DFT results

AcPdIrO6 (P-31c) by r2SCAN => modulus of the Ir atomic spin moment with SO coupling 0.73 Bohr magnetons
SmSnO (P4/nmm) by PBEsol+SOC => calculated E$_g$ 0.00 eV
NbRh$_3$Sn$_2$ (Imma) by r2SCAN => Nb 4d electron count per atom (filled states) 4.1, band center ε_4d − E$_F$ of occupied Nb states -2.34 eV, Rh 4d electron count per atom (filled states) 8.4, band center ε_4d − E$_F$ of occupied Rh states -2.95 eV, Sn 5s electron count per atom (filled states) 1.3, band center ε_5s − E$_F$ of occupied Sn states -8.70 eV
Mg$_3$Zr$_5$ (Cmmm) by r2SCAN => DOS at the Fermi level 1.05 per eV per atom
Y$_2$Mg$_2$Ni$_{15}$ (R-3m) by r2SCAN => mean atoms-in-molecules (AIM) charge on Y 1.72 e, mean atoms-in-molecules (AIM) charge on Mg 1.56 e, mean atoms-in-molecules (AIM) charge on Ni -0.44 e
CsTlPdCl$_4$ (Pmmm) by HSE06 => calculated E$_g$ 2.78 eV
Ag$_2$AlBS$_4$ (I-4), conduction electrons by HSE06 + SOC => Seebeck coefficient (1e+18 cm⁻³ doping, 300 K) -323 uV/K, Seebeck coefficient (1e+19 cm⁻³ doping, 300 K) -148 uV/K, Seebeck coefficient (1e+20 cm⁻³ doping, 300 K) -65 uV/K
KCmS$_4$ (P4/nbm) by r2SCAN => hole effective mass in the ab plane 0.44 mₑ
Ca$_3$Al$_2$Ge$_2$ (Immm), holes by r²SCAN + SOC (remark: The undoped crystal's own electrons and holes change the coefficient by 10 μV/K or more up to 10²¹ per cm³ at 300 K, up to 10²¹ at 600 K and up to 10²¹ at 900 K, and the second set's often at heavier doping and lower temperature too. Those values, of which some even have their sign reversed, hang on the overlap, and on giving electrons and holes the same relaxation time. r2SCAN can close a real gap. HSE06 gives these bands no gap) => Seebeck coefficient (1e+18 cm⁻³ doping, 900 K) -4 uV/K, Seebeck coefficient (1e+19 cm⁻³ doping, 900 K) -4 uV/K, Seebeck coefficient (1e+20 cm⁻³ doping, 900 K) -4 uV/K, Seebeck coefficient (1e+21 cm⁻³ doping, 900 K) -8 uV/K
beta-W, (110) in-plane biaxial strain of +2.4% by r2SCAN => frequency of the lowest Γ-point optical mode (negative values denote imaginary frequencies) 90.39 1/cm
Al4BP5 (I-4m2) by CAM-B3LYP => calculated minimum direct band gap 4.676 eV
m = 4 monophosphate tungsten bronze W$_2$O$_4$(PO$_4$) by r²SCAN+U (remark: has imaginary modes; may be too low, without LO-TO splitting) => ω$_{max}$ 1124 1/cm
NdGa$_3$(BO$_3$)$_4$ (R32), missing O atom (v$_\text{O}$), 18f site at (0.03, 0.22, 0.19), most favorable growth conditions for the defect by r²SCAN with HSE06 band edges => charge-state +2 formation energy (E$_F$ at the VB maximum) -4.76 eV, charge-state +1 formation energy (E$_F$ at the VB maximum) -0.49 eV, charge-state 0 formation energy (E$_F$ at the VB maximum) 2.64 eV, charge-state -1 formation energy (E$_F$ at the VB maximum) 8.03 eV, charge-state -2 formation energy (E$_F$ at the VB maximum) 13.06 eV
Na$_2$BeS$_2$ (Ibam) by r2SCAN => average volume per atom 18.3 Å³ per atom
Li$_2$PbCrO$_4$ (I-42m) by LC-ωPBE => calculated E$_g$ 7.19 eV
Bi$_3$TiNbO$_9$ (P2$_1$) by r2SCAN => C46 1.9 GPa
PdPtCu$_4$ (Cmcm) by r2SCAN => optical reflectivity R at 450 nm 56 %, optical reflectivity R at 550 nm 62 %, optical reflectivity R at 633 nm 64 %, optical reflectivity R at 650 nm 64 %
TiNF (Pmmn), temp. 300 K by r²SCAN+rVV10 => frequency ω at which the normalized cumulative κ$_L$ of 100 nm grains reaches 50% 112 1/cm, frequency ω at which the normalized cumulative κ$_L$ of 100 nm grains reaches 90% 380 1/cm
LiAl$_2$PN$_4$ (I-42m) by r²SCAN shifted to the HSE06 gap => n$_o$(589 nm) 2.00, refractive index n$_c$ at 589 nm 2.04
MgPd$_5$Al$_2$ (I4/mmm) by HSE06 => average volume per atom 14.8 Å³ per atom
C$_5$H$_3$ClCuN$_2$O$_2$ (Pbcm) by r²SCAN+rVV10 => calculated electronic band gap of a single layer 0.57 eV, calculated smallest direct gap of the isolated layer 0.66 eV
VFe$_8$ (I4/mmm) by r2SCAN => plasma energy ħω_p 4.79 eV, root-mean-square Fermi velocity 4.39 ×10⁵ m/s, ρλ 11.0 ×10⁻¹⁶ Ω m², lowest plasma frequency ω$_p$ 4.63 eV, maximum plasma frequency 5.10 eV, ρλ product along the best axis 9.26 ×10⁻¹⁶ Ω m²
Fe$_6$Co$_2$Sn (R-3) by r2SCAN => maximum on-site magnetic moment 2.79 Bohr magnetons, saturation magnetization 2.04 T, Fermi-level spin polarization magnitude 27 %, energy of the lowest non-ferromagnetic order relative to the ferromagnetic state 285 meV per magnetic atom
rhombohedral BaTiO$_3$, Al-on-Ti substitution (Al$_\text{Ti}$), at the chemical potential limit most favorable to the defect by r²SCAN with HSE06 band edges => charge-state -1 formation energy (E$_F$ at the VB maximum) 2.31 eV
Mn$_4$Rh$_3$Pt (R-3m) by r2SCAN => Fermi-level density of states g(E$_F$) in the presence of SOC 0.32 per eV per atom, binding energy per atom relative to free atoms (SOC included) 4.74 eV/atom
DyHoCBr2 (P3m1) by r²SCAN+rVV10 shifted to the HSE06 gap => long-wavelength refractive index 2.64, high-frequency dielectric constant ε$_∞$ 6.96, optical constant n at 589 nm 2.46, long-wavelength refractive-index anisotropy 0.331, birefringence at 589 nm 0.183, direct absorption edge (α = 1 μm⁻¹) 1.56 eV
ZnSnSbAs (I212121) by r²SCAN+rVV10 => rms atomic displacement of zinc per Cartesian direction at 0 K 0.049 angstrom, rms atomic displacement of tin per Cartesian direction at 0 K 0.040 angstrom, rms atomic displacement of antimony per Cartesian direction at 0 K 0.039 angstrom, rms atomic displacement of arsenic per Cartesian direction at 0 K 0.043 angstrom
V$_3$Mn$_2$Ru(1 0 0) (P4/mmm), a half-occupied layer of V termination above Mn$_2$Ru by r2SCAN => m$_{loc}$ of the uppermost V sites 2.24 Bohr magnetons, m$_{loc}$ of the uppermost Ru sites 0.78 Bohr magnetons
InSe (Pmmn) by r²SCAN+rVV10 => DOS at the Fermi level 0.14 per eV per atom
La5Y3O12 (I212121) by r2SCAN => C44 53.3 GPa, C55 53.7 GPa, C66 54.6 GPa
PdSn$_4$ (Ccce) by r2SCAN => Fermi-level density of states g(E$_F$) in the presence of SOC 0.31 per eV per atom
LaCrF$_7$ (P2$_1$/c) by r²SCAN+U => total magnetic moment per atom 0.22 Bohr magnetons per atom